Calculated properties

Sn2V2S3Se5 (Cm), 2D sheet, 2 layers by r2SCAN+D3(BJ) => net spin moment 0.18 μ_B/atom